With HSE06+SOC, we obtain for conduction electrons in Sr$_{2}$SnSbP (P2$_{1}$/m, No. 11) a S (600 K, doping 1e+18 cm⁻³) of -425 μV/K, a S (600 K, doping 1e+19 cm⁻³) of -235 μV/K, a S (600 K, doping 1e+20 cm⁻³) of -100 μV/K and a S (600 K, doping 1e+21 cm⁻³) of -75 μV/K.

With r2SCAN, we obtain for Mn3FeIrPd3 (P4mm) (remark: the magnetic order is undecided) a maximum local magnetic moment of 3.89 Bohr magnetons, a saturation magnetisation μ_0M_s of 0.83 T, an abs(P(E$_{F}$)) of 21 % and a magnetic energy difference ΔE = E$_{other}$ − E$_{FM}$ (lowest-energy other order) of -105 meV per magnetic atom.

With RPBE, we obtain for the (0001) surface of BaIr (R-3m) an E$_{ads}$(H) from RPBE of -0.295 eV, a RPBE-calculated adsorption energy E$_{ads}$ for CO of -0.42 eV and a relative adsorption energy E$_{ad}$(H) − E$_{ad}$(CO) at the RPBE level of 0.13 eV.

Calculations on CdPdAu$_{6}$ (I4/mmm, No. 139) with r2SCAN yield a frequency of the lowest Γ-point optical mode (negative values denote imaginary frequencies) of 50.69 cm-1.

With r2SCAN, we obtain for Ca$_{5}$In$_{2}$Si$_{2}$ (Cmce, No. 64) a theoretical electronic band gap of 0.0 eV.

With r2SCAN, we obtain for Mg4IrAu2 (R-3m) a G of 38.9 GPa, a Young modulus of 101 GPa, a negative ratio of transverse to axial strain of 0.31, a mass per unit volume of 8.90 g/cm^3, a bulk modulus (K) of 86.9 GPa and a universal anisotropy factor A$_{U}$ of 0.13.

Calculations on GeSe (R$\bar{3}$m, No. 166) (at 600 K) with r2SCAN+rVV10 yield a median heat-carrier speed in the least thermally conductive direction of 1.3 km/s and a κ-weighted median phonon lifetime for transport along the least conductive direction of 31 ps.

Calculations on TiCrRuAl (F$\bar{4}$3m, No. 216) with r2SCAN shifted to the HSE06 gap yield a direct-transition absorption coefficient α(589 nm) of 64 per μm and a η$_{max}$ of an ideal 0.5 μm thick solar cell (direct transitions only) of 21.5 %.

Calculations on RbCaTiF6 (Imma) with r2SCAN+U yield a modulus of the calcium nuclear quadrupole coupling e²Qq/h of 4.80 MHz, a position of the highest-frequency peak in the calcium NQR spectrum of 0.966 MHz, an electric field gradient V$_{zz}$ at Ti of -6.31 ×10²¹ V/m², a η of the EFG at Ti of 0.76, a modulus of the titanium nuclear quadrupole coupling e²Qq/h of 37.7 MHz and a position of the highest-frequency peak in the titanium NQR spectrum of 7.59 MHz.

With r2SCAN, we obtain for SrNiCu (P$\bar{6}$m2, No. 187) an elastic stiffness constant C$_{11}$ of 113 GPa, an elastic stiffness constant C$_{12}$ of 54.9 GPa, an elastic stiffness constant C$_{13}$ of 37.3 GPa, an elastic stiffness constant C$_{33}$ of 79.2 GPa and an elastic stiffness constant C$_{44}$ of 29.0 GPa.

With HSE06+D3(BJ), we obtain for a nanosheet of Sb$_{3}$Se$_{4}$ (R$\bar{3}$m, No. 166) (1 layer) (remark: doubtful: it includes the strain energy of another functional's geometry) a formation energy from the elements of -0.1 eV/atom.

Calculations on the point defect B$_{\mathrm{Si}}$ in wurtzite-stannite Ag$_{2}$ZnSiS$_{4}$ (1 in 4) with PET-OMat-S (machine-learned potential) yield a substitution energy E$_{sub}$ of 1.4 eV.

With r2SCAN+rVV10, we obtain for BaCaBiBr (R$\bar{3}$m, No. 166) an E above hull of 24 meV atom⁻¹, a cohesive energy per atom of 3.77 eV/atom, a mass per unit volume of 4.95 g/cm^3 and an E$_{form}$ (SOC) of -1.638 eV/atom.

Calculations on Bi$_{6}$GeTe$_{10}$ (R$\bar{3}$m, No. 166) with r2SCAN+rVV10 and r2SCAN yield a frequency of the strongest IR mode of 31 cm-1, an intensity of the strongest IR band of 5559 km/mol, a total IR intensity of 10350 km/mol and a frequency of the highest polar LO mode of 152 cm-1.

With r2SCAN, we obtain for SrMg$_{2}$S$_{3}$ (P$\bar{3}$m1, No. 164) (at 300 K) a κ$_{L}$ of 3.8 W/m·K, a phonon thermal conductivity of the isotopically pure crystal of 3.8 W/m·K, a phonon thermal conductivity for a grain size of 100 nm of 2.9 W/m·K, a lattice thermal diffusivity of 2.0 mm²/s, an isochoric heat capacity per unit volume of 1.85 MJ/(m³ K) and a specific-heat-weighted anharmonic phonon linewidth in percent of frequency of 2.4.

With r2SCAN+U+rVV10, we obtain for Sn$_{2}$Sb$_{2}$O$_{6}$(C$_{2}$O$_{4}$) (C2/m, No. 12) a theoretical electronic band gap of 2.6 eV.